Computed values

Formula; Space group; Method; Result
Fe2IrAu; C2/m; PBEsol; "unit-cell volume 108.6 Å³; number of formula units Z 2"
Li5BeAsS2; P3m1; r²SCAN; "volume of the conventional unit cell 135.2 Å³; number of formula units Z 1"
sodium aluminum molybdate; P-3m1; r²SCAN; cell volume (Z = 1) 166.8 Å³
Ti2Fe3IrSi2; I-42d; r²SCAN; "unit-cell volume 385.9 Å³; number of atoms in the cell 32"
TiTaFeCo; F-43m; EAM (force field); "conventional cell volume (Z = 4) 222.4 Å³; volume per atom 13.90 Å³"
La5Os2Si2Sb2O3Br; P4mm; r2SCAN+rVV10; volume of the unit cell (30 atoms) 654.6 Å³
Cs3TaS2Se2; Fmm2; r²SCAN; "conventional cell volume 1266 Å³; number of atoms in the cell 32; volume per atom 39.57 Å³"
indium(II) telluride; R3m; PBE+D3(BJ); unit cell volume (hexagonal axes, Z = 6) 423.1 Å³
SrP; P-6m2; PET-OMat-S (machine-learned potential); "volume of the conventional unit cell 115.5 Å³; number of formula units Z 2"
Zr4Ru8SnGe3; Pm-3m; PBEsol; "cell volume 245.4 Å³; number of atoms in the cell 16"
cubic perovskite barium zirconium oxide; -; LAK; "unit-cell volume 76.21 Å³; number of formula units Z 1"
MnNi3; R-3m; HSE12; cell volume V (hexagonal axes, 12 atoms) 140.1 Å³
LiBaSb; P-6m2; HSEsol; "unit cell volume 92.85 Å³; number of formula units Z 1"
Mg3Te2Se; Cmc21; HSE06; "unit cell volume 746.6 Å³; number of atoms in the cell 24"
Ca3STe2; P-3m1; MS-B86bl; volume of the unit cell (Z = 1) 181.5 Å³
InAlSb2; P-4m2; PET-OMAD-S (machine-learned potential); "unit-cell volume 253.8 Å³; number of formula units Z 2"
Eu2YBe2Si4; P-3m1; r²SCAN; "cell volume 174.1 Å³; number of formula units Z 1; volume per atom 19.34 Å³"
HfMoCu; P4/nmm; PET-OMat-S (machine-learned potential); "unit cell volume 97.81 Å³; number of formula units Z 2"
Na2HgSiS4; I-42m; HISS+SOC; "cell volume V (16 atoms) 383.3 Å³; volume per atom 23.96 Å³"
Ca2ZrTiN4; P4mm; PBEsol; "unit-cell volume (8 atoms) 115.3 Å³; volume per atom 14.42 Å³"
TiGe2O6; C222; MACE-MPA-0 (machine-learned potential); "unit cell volume 324.7 Å³; number of formula units Z 2; volume per atom 18.04 Å³"
LiAgSc2O4; P-3m1; r²SCAN; "unit cell volume 95.20 Å³; number of atoms in the cell 8; volume per atom 11.90 Å³"
Ta2Nb3P5; R-3m; PBE; "unit cell volume (hexagonal axes) 488.3 Å³; number of formula units Z 3; volume per atom 16.28 Å³"
SbTiO3; R3m; MACE-MPA-0 (machine-learned potential); "unit cell volume (hexagonal axes) 207.8 Å³; number of formula units Z 3; volume per atom 13.86 Å³"
filled β-manganese Mo3Co2N; -; r²SCAN; "conventional cell volume (Z = 4) 292.3 Å³; volume per atom 12.18 Å³"
B2 ScZn; Pm-3m; LDA+SOC; "volume of the unit cell 34.66 Å³; number of atoms in the cell 2"
Zr3AlC; Pm-3m; N12; "volume of the conventional unit cell 89.59 Å³; number of atoms in the cell 5"
ScIrGa; Cmcm; r²SCAN; volume of the unit cell (12 atoms) 204.8 Å³
ScPd3; P63/mmc; r²SCAN; unit-cell volume (8 atoms) 126.3 Å³
Nb18Ga11Sb; C2; r²SCAN; "unit cell volume 1019 Å³; number of atoms in the cell 60"
WAs2Te2; R3m; r2SCAN+rVV10; "conventional cell volume (hexagonal axes) 383.4 Å³; number of formula units Z 3; volume per atom 25.56 Å³"
Sr2CaAsPO8; R3m; PBEsol; "conventional cell volume (hexagonal axes) 504.7 Å³; number of formula units Z 3"